Computed values

Ni with Ir in solid solution (700 K)
functional: r2SCAN
free energy of segregation to grain boundaries: -0.203 eV
segregation energy at the deepest site: -0.434 eV
volume added per dissolved atom: 4.86 Å³

Al with Bi in solid solution (600 K)
functional: r2SCAN
free energy of segregation to grain boundaries: -1.07 eV
segregation energy at the deepest site: -1.46 eV
volume added per dissolved atom: 19.3 Å³

Al with Be in solid solution (700 K)
functional: r2SCAN
free energy of segregation to grain boundaries: -0.360 eV
segregation energy at the deepest site: -0.645 eV
volume added per dissolved atom: -6.399 Å³

Co with Al in solid solution (700 K)
functional: r2SCAN
free energy of segregation to grain boundaries: -0.128 eV
segregation energy at the deepest site: -0.306 eV
volume added per dissolved atom: 2.157 Å³

Ni with Ba in solid solution (600 K)
functional: r2SCAN
free energy of segregation to grain boundaries: -2.86 eV
segregation energy at the deepest site: -3.23 eV
volume added per dissolved atom: 17.8 Å³